First-principles data

Zr5SnSb2 in C2/c, Zn_Sn, 1 out of 4 / hybrid DFT (HSE06) / density of states within about 0.4 eV of the Fermi level: 0.544 states/eV per atom
Ta6W5Mo in Immm / HISS / density of states within about 0.4 eV of the Fermi level: 0.658 states/eV per atom